Calculated properties

BiInTi₆ (Amm2) by DFT (r2SCAN) → D(EF) 0.74 per eV per atom
HfNi₇ (Fm3̄m) by DFT (r2SCAN) → D(EF) 0.93 per eV per atom
HfRu₂Sc (P4/mmm) by DFT (r2SCAN) → D(EF) 0.40 per eV per atom
HfNiRh₂ (P4/mmm) by DFT (r2SCAN) → D(EF) 0.76 per eV per atom
Heusler MnRu₂Sn by DFT (r2SCAN) → D(EF) 0.61 per eV per atom
InSn₂ (C2/m) by DFT (r2SCAN) → D(EF) 0.50 per eV per atom
AlB₂Ni₆ (Immm) by DFT (r2SCAN) → D(EF) 0.41 per eV per atom
Rh₂Sb₄Sr₃ (C2/m) by r²SCAN+rVV10 → D(EF) 0.43 per eV per atom
ErRu₂Si₂ (I4/mmm) by DFT (r2SCAN) → D(EF) 0.42 per eV per atom
ordered Nb₃In₀.₅Al₀.₅ (Pm3̄) by DFT (r2SCAN) → D(EF) 1.37 per eV per atom
In₂La₂PdRh₃ (P3m1) by DFT (r2SCAN) → D(EF) 0.55 per eV per atom
P₂RhSe₃Y₆ (C2/m) by DFT (r2SCAN) → D(EF) 0.47 per eV per atom
AlScYZn (F4̄3m) by DFT (r2SCAN) → D(EF) 0.58 per eV per atom
Ta4Mn3Co (Pmmm) by DFT (r2SCAN) → D(EF) 0.29 per eV per atom
IrMn₃ (P2₁/m) by DFT (r2SCAN) → D(EF) 0.54 per eV per atom
Cu₃Hf₂Ni₂ (C2/m) by DFT (r2SCAN) → D(EF) 0.60 per eV per atom